| formula | space group | functional | result |
|---|---|---|---|
| In4SeS3 | P3m1 | PBE+D3(BJ) | cell volume V 217.0 Å³; number of formula units Z 1 |
| Ga4TeS3 | Cm | PET-OMAD-S+D3(BJ) (machine-learned potential) | conventional cell volume 359.0 Å³; number of formula units Z 2 |
| Ca3SrSe4 | Pm-3m | DFT (PBEsol) | unit-cell volume (8 atoms) 211.8 Å³ |
| Pd8PtBa3 | R-3m | PET-OMAD-S (machine-learned potential) | unit-cell volume (hexagonal axes, 36 atoms) 710.8 Å³; volume per atom 19.75 Å³ |
| ZnTm2S4 | Pnma | PBE+D3 | conventional cell volume 634.8 Å³; number of atoms in the cell 28 |
| WTiO5 | Pm | PET-OMat-S (machine-learned potential) | conventional cell volume 94.11 Å³; number of formula units Z 1; volume per atom 13.44 Å³ |
| HgWO4 | C2/c | r2SCAN meta-GGA | cell volume (24 atoms) 328.3 Å³ |
| AlAu2Pt | I-4m2 | vdW-DF-C09 | unit cell volume 127.8 Å³; number of formula units Z 2; volume per atom 15.97 Å³ |
| Zn2Be2STe3 | R3m | HSE06 hybrid DFT | cell volume (hexagonal axes) 559.5 Å³; number of formula units Z 3; volume per atom 23.31 Å³ |
| Ta2ZnN4 | Fd-3m | r2SCAN meta-GGA | volume of the conventional unit cell (Z = 8) 664.9 Å³ |
| Ti2HfSb | Cmcm | r2SCAN meta-GGA | volume of the unit cell (16 atoms) 299.4 Å³; volume per atom 18.71 Å³ |
| In3Zr | I4/mmm | OFR2 | unit cell volume 175.0 Å³; number of formula units Z 2 |
| In4Se5 | P3m1 | HSE06+D3 | volume of the unit cell (Z = 1) 237.8 Å³ |
| TiNb10VB24 | P-3m1 | r2SCAN meta-GGA | unit cell volume (Z = 2) 653.0 Å³ |
| Ni2Pb3O5 | Cmmm | r2SCAN meta-GGA | volume of the conventional unit cell (Z = 2) 291.6 Å³ |
| K2NaI3 | C2/m | PET-OMAD-S+D3(BJ) (machine-learned potential) | unit cell volume 437.7 Å³; number of formula units Z 2; volume per atom 36.47 Å³ |
| LuOH | R-3m | SevenNet-l3i5 (machine-learned potential) | unit-cell volume (hexagonal axes) 211.4 Å³; number of formula units Z 6 |
| KHS | Pmm2 | r2SCAN+D3(BJ) | cell volume V 60.92 Å³; number of formula units Z 1; volume per atom 20.31 Å³ |
| Al4Nb | R-3m | DFT (PBEsol) | cell volume (hexagonal axes, Z = 3) 250.1 Å³ |
| BiSbSeTe2 | Pm | DFT-LDA | unit cell volume 303.4 Å³; number of formula units Z 2 |
| Zn2Pt4HfY | P-6m2 | DFT (PBEsol) | volume of the unit cell 139.1 Å³; number of atoms in the cell 8; volume per atom 17.39 Å³ |
| Al2NiDy | Cmcm | r2SCAN meta-GGA | unit cell volume (16 atoms) 281.3 Å³ |
| MgCuSn | F-43m | DFT (PBEsol) | unit cell volume (Z = 4) 233.3 Å³ |
| scheelite-type MoCaO4 | - | DFT (PBEsol) | cell volume 306.9 Å³; number of formula units Z 4 |
| cubic Mg2Ge | - | DFT (PBEsol) | unit-cell volume 257.2 Å³; number of atoms in the cell 12 |
| Mo6TiHf | Cmmm | MACE-MPA-0 (machine-learned potential) | unit cell volume 262.7 Å³; number of atoms in the cell 16 |
| InAlSe2 | C2/c | r2SCAN meta-GGA | unit-cell volume 438.0 Å³; number of atoms in the cell 16 |
| Mg2SrAs2 | P-3m1 | r2SCAN meta-GGA | unit cell volume 125.0 Å³; number of atoms in the cell 5; volume per atom 25.00 Å³ |
| IrPTe | P2_13 | r2SCAN0 | conventional cell volume 217.7 Å³; number of atoms in the cell 12 |
| Lu5Si3 | P6_3/mcm | r2SCAN meta-GGA | volume of the unit cell 357.9 Å³; number of formula units Z 2 |
| AlCu2Ru | Fm-3m | DFT (PBEsol) | unit cell volume (16 atoms) 200.9 Å³ |
| GaY3Ge | Pnma | r2SCAN meta-GGA | unit cell volume (20 atoms) 498.8 Å³ |